Simulation summary

Q: What does DFT-r2SCAN give for the vanadium manganese carbide V2Mn2C [P4/mmm]?
A: The max. atomic moment is 2.42 μ_B, the volume magnetization μ_0M is 0.55 T and the abs((N_↑ − N_↓)/(N_↑ + N_↓)) at E_F is 0.00 %.

Q: What does DFT-r2SCAN give for ScTi2O5 [Cmcm]?
A: The max. atomic moment is 0.31 μ_B, the volume magnetization μ_0M is 0.00 T and the E(lowest non-FM order) − E(FM) is -4 meV per magnetic atom.